| compound | space group | case | theory | remark | result | measured |
|---|---|---|---|---|---|---|
| RbLiCdS2 | No. 119 | - | HSE06 | - | lattice parameter a 4.208 angstrom; unit-cell parameter c 13.96 angstrom; density 3.612 g/cm³; mean nearest-neighbour distance 2.760 angstrom | - |
| D019 Ti3In | No. 194 | - | r2SCAN | - | temperature coefficient of resistivity at room temperature 0.37 % per K; 77 K resistivity 9.5 μΩ cm; 8 nm wire resistivity at room temperature along the best of three axes 58 μΩ cm; 300 K current-weighted mean free path of conduction electrons 4.1 nm; Drude scattering time τ at room temperature 14 fs; electronic thermal conductivity from the Wiedemann–Franz law at room temperature 10 W m-1 K-1 | - |
| AgZnIn2 | No. 166 | - | PET-OMAD-S (machine-learned potential) | - | B_0 62 GPa | - |
| Mg3Rh2Cu3 | No. 47 | - | r2SCAN | - | nearest-neighbour spacing d(Cu–Cu) 2.54 angstrom; shortest Mg–Cu distance 2.59 angstrom; shortest Mg–Rh distance 2.59 angstrom | - |
| Mg4GeSi | No. 166 | - | r2SCAN | - | B_0 57 GPa | - |
| NiGeAs | No. 31 | - | r2SCAN | - | mean Ni Bader volume 12.0 Å^3; mean Ge Bader volume 16.5 Å^3; mean As Bader volume 18.4 Å^3 | - |
| Sc5As2P2 | No. 64 | - | r2SCAN | - | formation enthalpy -1.44 eV atom⁻¹ | - |
| Zr3Ag | No. 221 | - | r2SCAN | - | total magnetic moment per atom 0.00 μB per atom | - |
| K2LaAtO6 | Fm-3m | - | HSE06 | - | computed minimum direct band gap 2.45 eV; computed band gap with SOC 2.48 eV; computed minimum direct band gap with spin-orbit coupling 2.51 eV | - |
| Cd2SeS | No. 156 | T = 300 K | r²SCAN+rVV10 | - | median heat-carrier MFP 100 nm; median group speed of heat-conducting phonon modes 1.6 km/s; median τ_ph (heat carriers) 64 ps | - |
| I4/mmm ZrAl3(001) on F-43m BAs(110) | - | - | r²SCAN+rVV10 with HSE06 band edges | this method failed a lab check: a barrier's change between two metals on one substrate | Schottky barrier Φ_n 1.15 eV; Schottky barrier Φ_p 0.60 eV | - |
| Tb2O3 | Ia-3 | - | r2SCAN | - | formation enthalpy -3.87 eV atom⁻¹ | formation enthalpy -1864 kJ/mol (C-type) |
| C20H14N2O8 | No. 2 | - | r²SCAN+rVV10 | - | mean C Bader volume 8.9 Å^3; mean H Bader volume 4.3 Å^3; mean O Bader volume 17.7 Å^3; mean N Bader volume 13.5 Å^3 | - |
| delta′-strontium metasilicate | No. 14 | - | HSE06 | - | computed energy gap 6.51 eV | - |
| LaNiPdSbAs | No. 129 | - | r2SCAN | - | mean La Bader volume 21.6 Å^3; mean Ni Bader volume 14.8 Å^3; mean Pd Bader volume 18.6 Å^3; mean Sb Bader volume 23.3 Å^3; mean As Bader volume 20.7 Å^3 | - |
| CdHg3Te4 | P-4m2 | - | WC | - | minimum optical phonon frequency ω_min at the Γ point (imaginary modes negative) 24.47 1/cm | - |
| V2O5 (divanadium pentoxide) | No. 14 | - | r²SCAN+rVV10 and r²SCAN | - | conduction-band Fröhlich electron–phonon coupling constant 1.42; electron polaron binding energy E_p 154 meV; polaronic electron mass 1.4 m₀; average ħω_LO 107 meV | - |
| Mg4Ni2Ga3 | C2/m | - | r2SCAN | - | modulus of elasticity in shear 40.5 GPa; Young's modulus (Y) 103 GPa; Poisson's ratio 0.27; density 4.72 g/cm³; B 70.8 GPa; elastic anisotropy index Aᵁ 1.1 | - |
| Y3RhAu2Zn3 | No. 189 | - | r2SCAN | - | shortest Rh–Zn distance 2.62 angstrom; shortest Au–Zn distance 2.83 angstrom; shortest Y–Rh distance 2.86 angstrom | - |
| beta-trilithium nitride | No. 194 | - | r2SCAN | - | conduction-band density-of-states effective mass 0.59 m₀; electron effective density of states (Nc) at room temperature 1.1e+19 cm⁻³; CB1–CB2 separation 4.50 eV; hole effective mass m_h* 2.0 m₀; density of states effective mass of holes 3.5 m₀; N_V (300 K) 1.7e+20 cm⁻³ | - |
| BaCeO2Cl | No. 99 | - | r²SCAN+U | - | effective mass of electrons 0.68 m₀ | - |
| Hf3Pd | No. 63 | - | r2SCAN | - | total magnetic moment per atom 0.00 μB per atom | - |
| Sr2Au4Ga3Sn | P-4m2 | - | r2SCAN | - | density of electronic states at ε_F 0.39 per eV per atom | - |
| NaAs4O6Br | No. 62 | - | r²SCAN+rVV10 | - | effective mass of electrons 1.00 m₀ | - |